First-principles data

compound & functional & remark & result \\
\hline
tetragonal TiAlN₂(001) [rock salt (100)]/orthorhombic Ag₃AsS₄(010) contact & r2SCAN+rVV10 with HSE06 band edges & this method failed a lab check: a barrier's change between two metals on one substrate & electron injection barrier 0.05 eV; hole injection barrier 1.54 eV \\
PdCoO₂/InGaAs₂(110) metal-semiconductor junction & r2SCAN with HSE06 band edges & this method failed a lab check: a barrier's change between two contacts on one III–V crystal; this method failed a lab check: a barrier's change between two nitrides or other such compounds on Si or Ge & electron injection barrier -0.00594 eV; hole injection barrier 0.525 eV \\
tetragonal MoO₂(100)/monoclinic InTaO₄(010) contact & r2SCAN+rVV10 with HSE06 band edges & this method failed a lab check: a barrier's change between two metals on one substrate & electron injection barrier 2.49 eV; hole injection barrier 2.87 eV \\
rhombohedral LiPb(112̄0)/orthorhombic Zn₂SnO₄(010) [spinel (110)] contact & r2SCAN+rVV10 with HSE06 band edges & this method failed a lab check: a barrier's change between two metals on one substrate & electron injection barrier 0.03 eV; hole injection barrier 2.79 eV \\
orthorhombic Co₂Si(100)/monoclinic Zn₃Mo₂O₉(102̄) contact & r2SCAN+rVV10 with HSE06 band edges & this method failed a lab check: a barrier's change between two metals on one substrate & electron injection barrier 1.52 eV; hole injection barrier 2.88 eV \\
ScIr/InAlP₂(001) metal-semiconductor junction & r2SCAN with HSE06 band edges & this method failed its lab check & electron injection barrier 0.94 eV; hole injection barrier 1.29 eV \\
TiGe₂/InAlAs₂(001) metal-semiconductor junction & r2SCAN with HSE06 band edges & this method failed a lab check: a barrier's change between two contacts on one III–V crystal; this method failed a lab check: a barrier's change between two nitrides or other such compounds on Si or Ge & electron injection barrier 0.40 eV; hole injection barrier 0.96 eV \\
cubic HoTe(100)/orthorhombic Zn₂SnO₄(001) [spinel (100)] contact & r2SCAN+rVV10 with HSE06 band edges & this method failed a lab check: a barrier's change between two metals on one substrate; 4f levels left out & electron injection barrier -0.214 eV; hole injection barrier 3.03 eV \\
hexagonal Zr(0001)/cubic InP(111)A contact, fit 3 & r2SCAN+rVV10 with HSE06 band edges & this method failed a lab check: a barrier's change between two metals on one substrate & electron injection barrier 0.768 eV; hole injection barrier 0.614 eV \\
Fm-3m TiN(100) on R3m GeTe(11-20) & r2SCAN+rVV10 with HSE06 band edges & this method failed a lab check: a barrier's change between two metals on one substrate & electron injection barrier 0.260 eV \\
NbPtSi on 3C-SiC(110) & r2SCAN with HSE06 band edges & this method failed its lab check & electron injection barrier 1.01 eV; hole injection barrier 1.22 eV \\
film of Mo(110) on HfO₂(111) (baddeleyite structure) & r2SCAN+rVV10 with HSE06 band edges & - & electron injection barrier 1.51 eV \\
a-Y₀.₇Al₀.₃O₁.₅/GaN heterojunction & r2SCAN with hybrid band edges & a learned potential made the glass; this method failed a lab check: barrier for electrons & conduction-band offset ΔE_c (Y₀.₇Al₀.₃O₁.₅ relative to GaN) 1.572 eV \\
CoSi₂(111)/HfSe₂ monolayer & r2SCAN+rVV10 with HSE06 band edges & this method failed a lab check: a barrier's change between two contacts, against spectra & electron injection barrier 0.288 eV; hole injection barrier 0.848 eV \\
Pm-3m VTc(100) on P42/mcm AgTaF6(001) & r2SCAN+rVV10 with HSE06 band edges & this method failed a lab check: a barrier's change between two metals on one substrate & electron injection barrier 1.26 eV; hole injection barrier 3.94 eV \\
Hf₂Au/SiGe(100) metal-semiconductor junction & r2SCAN with HSE06 band edges & this method failed its lab check & electron injection barrier 0.52 eV; hole injection barrier 0.52 eV \\